Computed values

crystal	space group	case	functional	thermopower at 600 K for a doping level of 1e+18 cm⁻³ [uV/K]	thermopower at 600 K for a doping level of 1e+19 cm⁻³ [uV/K]	thermopower at 600 K for a doping level of 1e+20 cm⁻³ [uV/K]	thermopower at 600 K for a doping level of 1e+21 cm⁻³ [uV/K]
AgCu(BF4)2	P-3m1	electrons	HSE06+SOC	-534	-337	-155	-41